Computed values

cubic NiTaSi [F-43m, cubic] by SevenNet-0 (machine-learned potential) => wavenumber of the lowest-lying optical phonon at the Brillouin zone centre (negative if imaginary) 227.6 cm⁻¹
cubic NiMoWAl [F-43m, cubic] by r2SCAN => wavenumber of the lowest-lying optical phonon at the Brillouin zone centre (negative if imaginary) 163.6 cm⁻¹, electron-phonon coupling parameter 0.354, conduction-electron mean free path at room temperature 4.080 nm
hexagonal LiKSe2 [P6_3/mmc, hexagonal] by PBEsol => wavenumber of the lowest-lying optical phonon at the Brillouin zone centre (negative if imaginary) -31.25 cm⁻¹
rhombohedral TiSiC2 [R3m, rhombohedral] by PBEsol => wavenumber of the lowest-lying optical phonon at the Brillouin zone centre (negative if imaginary) 164.2 cm⁻¹, relative permittivity εr (electronic contribution, averaged over directions) 13.28, n∞ (orientational average) 3.644
trigonal Ga6N5P [P3m1, trigonal] by GFN1-xTB (tight binding) => wavenumber of the lowest-lying optical phonon at the Brillouin zone centre (negative if imaginary) 43.60 cm⁻¹
KTaO3 [Pm-3m], at 2 GPa by PBEsol (remark: doubtful) => wavenumber of the lowest-lying optical phonon at the Brillouin zone centre (negative if imaginary) 98.79 cm⁻¹
beta-brass (ZnCu), biaxially strained by -1% in the (111) plane by r2SCAN => wavenumber of the lowest-lying optical phonon at the Brillouin zone centre (negative if imaginary) 205.1 cm⁻¹, basal-plane ρe-ph at room temperature 3.746 micro-ohm cm, phonon resistivity ρph parallel to c at room temperature 3.815 micro-ohm cm, electron-phonon coupling parameter 0.287, conduction-electron mean free path at room temperature 19.50 nm [measured: unstrained ZnCu (Pm-3m): resistivity = 5 μΩ cm; unstrained ZnCu (β, Pm-3m): resistivity = 4 μΩ cm (298 K, ordered, approximate, read from composition curve)]
HfMoN2 [P-6m2] by r2SCAN => wavenumber of the lowest-lying optical phonon at the Brillouin zone centre (negative if imaginary) 149.4 cm⁻¹
rocksalt CaO [Fm-3m, cubic], +1.6% axial strain in the [111] direction by PBEsol => wavenumber of the lowest-lying optical phonon at the Brillouin zone centre (negative if imaginary) 269.1 cm⁻¹
AlB2-type ScB2 [P6/mmm] by r2SCAN => wavenumber of the lowest-lying optical phonon at the Brillouin zone centre (negative if imaginary) 418.9 cm⁻¹, basal-plane ρe-ph at room temperature 8.464 micro-ohm cm, phonon resistivity ρph parallel to c at room temperature 9.411 micro-ohm cm, electron-phonon coupling parameter 0.319, conduction-electron mean free path at room temperature 13.44 nm [measured: resistivity = 55 μΩ cm (293 K, approximate, read from a figure)]
Be [P63/mmc], at 10 GPa by PBEsol => wavenumber of the lowest-lying optical phonon at the Brillouin zone centre (negative if imaginary) 497.2 cm⁻¹, phonon resistivity ρph parallel to c at room temperature 3.401 micro-ohm cm, electron-phonon coupling parameter 0.153, conduction-electron mean free path at room temperature 76.69 nm [measured: Be (P63/mmc) at ambient pressure: electron–phonon coupling constant = 0.23 (by McMillan's formula); Be (hexagonal, P63/mmc) at ambient pressure: resistivity = 3.58 μΩ cm (single crystal, along c, 273 K)]
trigonal AlInScN3 [P3m1, trigonal], +2% axial strain in the [0001] direction by PBEsol => wavenumber of the lowest-lying optical phonon at the Brillouin zone centre (negative if imaginary) 122.3 cm⁻¹